Computed values

Compound, Symmetry, Case, Functional, Remark, Result, lab value
CuS2, Pa-3, -, r2SCAN+rVV10, -, total magnetic moment per atom 0.00 μB/atom, -
hexagonal GeO₂, -, Ge-site Y adjacent to an O-site vacancy, HSE, a lower state of Y_Ge–v_O(+2) may be missing; shallow levels aren't counted, most positive stable net charge 2 e, -
α′-Ga₂S₃, "Cc, monoclinic", -, B3LYP, -, calculated band-gap energy 2.95 eV, "optical gap 3.44 eV (α, monoclinic)"
L10 NiPt, -, (100) face, r²SCAN, -, work function φ 4.80 eV, -
pyrite-type MgTe₂, -, "XPS Te 3d signal, reference: NiTe2, in space group 164", r²SCAN, -, binding energy relative to the valence band maximum 572.48 eV; core-electron binding energy shift (ΔCEBE) -0.14 eV; initial-state core-level shift -1.10 eV; core-hole screening contribution to the binding energy shift 0.96 eV, -
orthorhombic Ca₂ClO₄V, "Pbcm, orthorhombic", vanadium-site vacancy, DD-RSH-CAM, further charges may be stable, ε(-1/-2) − E_v 4.33 eV; E_c − ε(-1/-2) 2.47 eV; ε(-2/-3) − E_v 5.08 eV; E_c − ε(-2/-3) 1.72 eV; ε(-3/-4) − E_v 5.40 eV; E_c − ε(-3/-4) 1.40 eV, -
Mn7Pd9, I4/mmm, "(101) surface, ending in MnPd3 over 2 Mn", r²SCAN, -, work function φ 4.18 eV, -
monoclinic In₂O₇Ti₂, "C2/m, monoclinic", -, r²SCAN, -, modulus of rigidity 46 GPa; tensile modulus 124 GPa, -